## Ba₂Ag₃Se₂S₂ in I4/mmm
r2SCAN+rVV10 results
E_above_hull: 35 meV per atom
cohesive energy: 3.96 eV per atom
density of states at the Fermi energy: 0.11 per eV per atom
band value of the electronic specific heat coefficient: 2.34 mJ/(mol K²)
mass density: 6.15 g cm⁻³

## YPd₅Sn in P4/mmm
r²SCAN results
E_above_hull: 17 meV per atom
cohesive energy: 4.70 eV per atom
density of states at the Fermi energy: 0.18 per eV per atom
band value of the electronic specific heat coefficient: 2.94 mJ/(mol K²)
mass density: 9.76 g cm⁻³
formation energy E_f calculated with spin–orbit coupling (SOC): -0.708 eV per atom

## Ti₅O₂ in C2/c
r²SCAN results
E_above_hull: 15 meV per atom
cohesive energy: 5.87 eV per atom
density of states at the Fermi energy: 0.39 per eV per atom
band value of the electronic specific heat coefficient: 6.44 mJ/(mol K²)
mass density: 4.98 g cm⁻³

## La₁₀Ga₃Bi₃ in P-62m
r²SCAN results
E_above_hull: 67 meV per atom
cohesive energy: 4.14 eV per atom
density of states at the Fermi energy: 0.89 per eV per atom
band value of the electronic specific heat coefficient: 33.4 mJ/(mol K²)
mass density: 6.94 g cm⁻³
formation energy E_f calculated with spin–orbit coupling (SOC): -0.711 eV per atom

## La₄SbNSe₂ in Cmcm
r2SCAN+rVV10 results
E_above_hull: 80 meV per atom
cohesive energy: 5.60 eV per atom
density of states at the Fermi energy: 0.56 per eV per atom
band value of the electronic specific heat coefficient: 10.64 mJ/(mol K²)
mass density: 6.15 g cm⁻³
formation energy E_f calculated with spin–orbit coupling (SOC): -1.863 eV per atom

## SrScRh₄ in F-43m
r²SCAN results
E_above_hull: 90 meV per atom
cohesive energy: 5.04 eV per atom
density of states at the Fermi energy: 0.67 per eV per atom
band value of the electronic specific heat coefficient: 9.48 mJ/(mol K²)
mass density: 8.60 g cm⁻³

## ScMgTl₂ in P4/mmm
r²SCAN results
E_above_hull: 0.0 meV per atom
cohesive energy: 2.71 eV per atom
density of states at the Fermi energy: 0.35 per eV per atom
band value of the electronic specific heat coefficient: 3.28 mJ/(mol K²)
mass density: 8.70 g cm⁻³
formation energy E_f calculated with spin–orbit coupling (SOC): -0.280 eV per atom

## Ba₅Hg in C2/m
r²SCAN results
E_above_hull: 14 meV per atom
cohesive energy: 1.98 eV per atom
density of states at the Fermi energy: 0.96 per eV per atom
band value of the electronic specific heat coefficient: 13.50 mJ/(mol K²)
mass density: 4.41 g cm⁻³
formation energy E_f calculated with spin–orbit coupling (SOC): -0.220 eV per atom

## CaAg₇Al₅ in Imm2
r²SCAN results
E_above_hull: 1 meV per atom
cohesive energy: 3.26 eV per atom
density of states at the Fermi energy: 0.29 per eV per atom
band value of the electronic specific heat coefficient: 9.0 mJ/(mol K²)
mass density: 6.74 g cm⁻³

## Ti2VIr in Ama2
r²SCAN results
E_above_hull: 77 meV per atom
cohesive energy: 5.88 eV per atom
density of states at the Fermi energy: 0.86 per eV per atom
band value of the electronic specific heat coefficient: 8.12 mJ/(mol K²)
mass density: 9.45 g cm⁻³
formation energy E_f calculated with spin–orbit coupling (SOC): -0.597 eV per atom

## CsKBaCdBi2 in Pmc21
r2SCAN+rVV10 results
E_above_hull: 28 meV per atom
cohesive energy: 2.40 eV per atom
density of states at the Fermi energy: 0.008 per eV per atom
band value of the electronic specific heat coefficient: 0.114 mJ/(mol K²)
mass density: 5.73 g cm⁻³
formation energy E_f calculated with spin–orbit coupling (SOC): -0.672 eV per atom

## Fe3Rh12Ga in P4/mmm
r²SCAN results
E_above_hull: 47 meV per atom
cohesive energy: 5.29 eV per atom
density of states at the Fermi energy: 0.82 per eV per atom
band value of the electronic specific heat coefficient: 31.0 mJ/(mol K²)
mass density: 11.29 g cm⁻³

## CaTiSe₃ in P6₃/mmc
r2SCAN+rVV10 results
E_above_hull: 290 meV per atom
cohesive energy: 4.47 eV per atom
density of states at the Fermi energy: 0.30 per eV per atom
band value of the electronic specific heat coefficient: 3.55 mJ/(mol K²)
mass density: 4.56 g cm⁻³

## ScTi3Ir4 in P4/mmm
r²SCAN results
E_above_hull: 47 meV per atom
cohesive energy: 6.77 eV per atom
density of states at the Fermi energy: 0.85 per eV per atom
band value of the electronic specific heat coefficient: 16.00 mJ/(mol K²)
mass density: 12.96 g cm⁻³
formation energy E_f calculated with spin–orbit coupling (SOC): -0.943 eV per atom

## Sr₂PtCu₂ in Immm
r²SCAN results
E_above_hull: 66 meV per atom
cohesive energy: 3.78 eV per atom
density of states at the Fermi energy: 0.49 per eV per atom
band value of the electronic specific heat coefficient: 5.75 mJ/(mol K²)
mass density: 7.37 g cm⁻³
formation energy E_f calculated with spin–orbit coupling (SOC): -0.352 eV per atom

## LaCu₁₁Ga in C2/m
r²SCAN results
E_above_hull: 41 meV per atom
cohesive energy: 3.91 eV per atom
density of states at the Fermi energy: 0.33 per eV per atom
band value of the electronic specific heat coefficient: 10.0 mJ/(mol K²)
mass density: 8.52 g cm⁻³